Calculated properties

Q: What does r2SCAN+rVV10 shifted to the HSE06 gap give for Fr₂B₂S₅ [Cmcm, #63]?
A: The direct absorption onset at α = 1 μm⁻¹ is 3.58 eV, the computed E_onset − Eg is 0.03 eV, the direct absorption onset at α = 10 μm⁻¹ is 3.96 eV, the 589 nm absorption coefficient due to k-conserving transitions is 0.00 per μm and the limiting efficiency of a 0.5-micrometre-thick solar cell based on the direct absorption spectrum is 0.9 %.

Task: estimate the r2SCAN+rVV10 with HSE06 band edges result for a Cr_{Ge} center in Ag₂CdGeTe₃Se [Cm, #8] (remark: further charges may be stable).
Answer: no. of unpaired e⁻ (charge 0) 2 and no. of unpaired e⁻ (charge -1) 3

Q: What does rVV10 give for Hf₃TeS₂H₃Br₃ [Cm, #8]?
A: The computed band gap is 1.81 eV.

Q: What does Boltzmann equation in PET-MAD, on a structure that the potential relaxed and DFT didn't, with Na's mass set to 40.1 give for NaZrBO₄ [Pnma, #62] (temperature: 300, mass of: Na, mass: 40.1)?
A: The direction-averaged lattice thermal conductivity κ_lat at 300 K from the phonon BTE with a machine learning potential and one element's atomic mass altered is 3.64 W/(m K), the largest eigenvalue of the κl tensor at 300 K (Peierls–Boltzmann equation, machine-learned force field, mass of one species rescaled) is 6.43 W/(m K), the lowest directional κL at 300 K from the phonon Boltzmann transport equation using a machine-learning interatomic potential, with one element's mass modified is 1.96 W/(m K), the ratio of maximum to minimum directional lattice thermal conductivity at 300 K from the Boltzmann transport equation with a machine learning potential and a modified atomic mass for one element is 3.28, the mean lattice thermal conductivity κl at 300 K from Boltzmann transport using an ML potential, with all elements monoisotopic and one assigned a different mass is 3.70 W/(m K) and the MLIP-BTE average phonon linewidth normalized by frequency at 300 K with mass substitution on one element is 2.38 %.

Q: What does r2SCAN meta-GGA give for Cu₃VO₆ [Cmc2₁, #36] (for T = 300 K)?
A: The isochoric volumetric heat capacity is 2.50 MJ/(m³ K).

Q: What does r2SCAN meta-GGA give for Sc₄Pd₂Ga₅ [P2/m, #10]?
A: The Sc 3d contribution to N(EF) in states per eV per Sc atom is 0.74, the Pd 4d contribution to N(EF) in states per eV per Pd atom is 0.10, the Ga 4s contribution to N(EF) in states per eV per Ga atom is 0.033 and the Ga 4p contribution to N(EF) in states per eV per Ga atom is 0.36.

Q: What does r2SCAN meta-GGA give for RbY(SeO₄)₂ [P3̄, #147]?
A: The number of electrons in occupied 4p states per Rb atom is 6.0, the barycentre of the filled part of the Rb 4p band referenced to the valence band edge Ev is -7.76 eV, the number of electrons in occupied 4d states per Y atom is 1.1, the barycentre of the filled part of the Y 4d band referenced to the valence band edge Ev is -3.07 eV, the number of electrons in occupied 4p states per Se atom is 1.4 and the barycentre of the filled part of the Se 4p band referenced to the valence band edge Ev is -5.03 eV.

Q: What does r2SCAN meta-GGA give for BaGeIrO₆ [P312, #149] (for T = 300 K)?
A: The lattice contribution to the thermal conductivity is 5.6 W/(m K), the lattice thermal conductivity without isotope scattering is 5.6 W/(m K), the lattice contribution to the thermal conductivity with 100 nm grains is 4.0 W/(m K), the thermal diffusivity of the lattice is 2.6 mm²/s, the isochoric volumetric heat capacity is 2.14 MJ/(m³ K) and the anharmonic linewidth/frequency (heat-capacity-weighted, %) is 1.5.

Task: estimate the DFT (PBEsol) result for Hg₂SiSe₄ [I4̄, #82].
Answer: bulk modulus B 35 GPa

Q: What does r2SCAN+rVV10 give for Cs₃LaTb₂Te₆ [C2/m, #12]?
A: The conduction-band effective mass at 2° from the normal to the (001) plane is 0.62 mₑ and the electron effective mass perpendicular to that direction is 0.45 mₑ.

Task: estimate the DFT-LDA result for YSO [P1, #1].
Answer: conduction-band effective mass 0.89 mₑ

Q: What does r2SCAN+rVV10 give for WTeS on Mo0.5W0.5Se2?
A: The interlayer binding energy is 17.6 meV/Å^2, the interlayer separation is 3.44 Å and the interface dipole Δ is 0.0401 eV.

Q: What does r2SCAN meta-GGA give for Pt₂CuZn₆ [C2/m, #12]?
A: The modulus of elasticity in shear is 46.5 GPa, the Young's modulus E is 126 GPa, the lateral contraction ratio ν is 0.36, the mass per unit volume is 11.4 g/cm³, the inverse volume compressibility is 146 GPa and the universal elastic anisotropy index is 2.0.

Task: estimate the DFT (PBEsol) result for Ge₃Si₂C [P3m1, #156] ((112̄0) biaxial strain, ε∥ = +2.4%, ε⊥ = 0).
Answer: density of electronic states g(E) within roughly 0.2 eV on either side of the Fermi level 0.096 states/eV per atom, ΔE vs. the undeformed cell 14.37 meV atom⁻¹ and half-trace of the in-plane stress tensor (compression negative) 5.006 GPa

Q: What does HSE06 with r2SCAN's spin-orbit shift give for a bilayer with CF on top of PdSe₂?
A: The computed Eg(bottom layer) is 2.25 eV and the computed Eg(top layer) is 4.91 eV.

Q: What does r2SCAN+U give for TlNp₂Br₈ [P1̄, #2]?
A: The Vzz at the Tl nucleus is -7.78 ×10²¹ V/m² and the ηQ(Tl) is 0.56.